First-principles data

CuNbO₃ (#12) (gap: HSE06, wavelength: 589, thickness: 500) was studied in r²SCAN, where its theoretical EP at the smallest direct gap equals 0.04 eV.

Within HSE06+D3, In3AsSe3 (R3m) is found to have an E_f of -0.49 eV/atom.

phosphorus pentabromide (#194) was studied in HSE, where its theoretical band gap equals 1.13 eV.

Within r²SCAN+U, Rb₄Fe₃F₁₃ (#10) is found to have a maximum atomic magnetic moment μ_max of 4.04 μ_B, a magnetisation μ0M of 0.00 T and an energy of the lowest non-ferromagnetic order relative to the ferromagnetic state of -79 meV per magnetic atom.

Na₂GaAlSi₂O₈ (#4) was studied in r²SCAN, where its mass density equals 3.01 g cm⁻³, its energy above the lowest-energy combination of other phases equals 8 meV per atom and its cohesive energy per atom equals 5.65 eV/atom.

Ca₂BiCl (#166) (gap: own, wavelength: 2000, thickness: 500) was studied in r²SCAN+rVV10 with independent particles and r²SCAN+rVV10's gap, at long wavelengths, where its index of refraction n(λ → ∞) at the independent-particle level equals 2.72 and its independent-particle birefringence Δn in the long-wavelength limit equals 0.056.

LiCaN (#129) was studied in r²SCAN, where its mass density equals 2.84 g cm⁻³ and its cohesive energy per atom equals 3.52 eV/atom.

LuYO3 (P3m1) was studied in revPBE, where its theoretical direct band gap equals 4.363 eV.

Within r²SCAN+rVV10, Li₄Ca₃Si₄ (#71) is found to have a mass density of 1.96 g cm⁻³, an energy above the lowest-energy combination of other phases of 106 meV per atom, a cohesive energy per atom of 3.29 eV/atom and a DOS at the Fermi level of 0.67 per eV per atom.

CeOsB₂ (#62) was studied in r²SCAN, where its mass density equals 11.37 g cm⁻³, its cohesive energy per atom equals 6.69 eV/atom and its DOS at the Fermi level equals 0.063 per eV per atom.

Within r²SCAN+rVV10, SrGeP2S6 (P21) is found to have an atomic volume of 23.0 Å3/atom.

PbTa2V2O11 (R-3m) was studied in r²SCAN, where its mass density equals 5.83 g cm⁻³, its energy above the lowest-energy combination of other phases equals 12 meV per atom and its cohesive energy per atom equals 6.37 eV/atom.

Mn₁₀Fe₁₀B₁₉ (#1) was studied in r²SCAN, where its mass density equals 6.64 g cm⁻³, its energy above the lowest-energy combination of other phases equals 34 meV per atom and its DOS at the Fermi level equals 0.41 per eV per atom.

RbHgCrO₄ (#12) was studied in r²SCAN+rVV10, where its net magnetic moment μ equals 0.00 μB/atom.

Within BEEF-vdW against the same structure, L21 Pd₂ZrAl (compare: structure) is found to have a BEEF-vdW energy relative to the lower-energy structure reported in its trial of -16 meV per atom.

Within GW (G₀W₀@PBE), SnGeO₄ (#65) (uniaxial strain ∥ [100]: +1.6%) is found to have a theoretical direct band gap of 1.964 eV.

Within r²SCAN, CsAsS₂ (#14) is found to have an atomic volume of 35.7 Å3/atom.

Within GGA-PBE, CaIr₄B₄ (#86) is found to have a shear modulus of elasticity of 68 GPa and a Young's modulus of elasticity of 185 GPa.

TiReS₂Se₂ (#6) was studied in LDA, where its electronic DOS in a window of about ±0.4 eV centered on the Fermi energy equals 0.488 states/eV per atom.

calcium metatantalate (#26) was studied in r²SCAN, where its mass density equals 7.12 g cm⁻³, its energy above the lowest-energy combination of other phases equals 28 meV per atom and its cohesive energy per atom equals 7.16 eV/atom.

C15 HfZn₂ was studied in r²SCAN+rVV10, where its mass density equals 10.75 g cm⁻³, its energy above the lowest-energy combination of other phases equals -49 meV per atom, its cohesive energy per atom equals 3.65 eV/atom and its DOS at the Fermi level equals 0.44 per eV per atom.

Within r²SCAN, AgCdPS4 (I-4) is found to have a mass density of 4.08 g cm⁻³ and a cohesive energy per atom of 3.16 eV/atom.

Within r²SCAN, Gd₃Y₂Pt₂Pb (#42) is found to have a net magnetic moment μ of 3.01 μB/atom.

Within vdW-DF3-opt2, Ta₂Se (#129) is found to have an E_f of -0.46 eV/atom.